{"compound": "Tl2UOs3O12", "space_group": "R-3m", "method": "DFT-r2SCAN", "Curie–Weiss θ [K]": -528}